* iron monostannide (space group Cmmm, #65): hybrid DFT (HSE06) magnetic moment 1.39 μB per atom
* KCd₂MnO₄(OH)₄ (space group P1̄, #2): DFT (r2SCAN) magnetic moment 0.00 μB per atom
* Mn₄CuAl₅ intermetallic (space group P4/mmm, #123): DFT-PBEsol magnetic moment 0.87 μB per atom
* TiTa2W2B4C3 (space group P-6m2): DFT-PBEsol magnetic moment 0.00 μB per atom
* ScTi₂Mo intermetallic (space group P4/mmm, #123): DFT (r2SCAN) magnetic moment 0.36 μB per atom
* barium zinc aluminum silicide Ba₈Zn₉Al₂Si₃₅ (space group R3, #146): DFT (r2SCAN) magnetic moment 0.00 μB per atom
* Co₃CuAl₂ intermetallic (space group P3m1, #156): DFT (r2SCAN) magnetic moment 0.79 μB per atom
* Zn₃Bi intermetallic (space group P3, #143): r²SCAN+rVV10 magnetic moment 0.00 μB per atom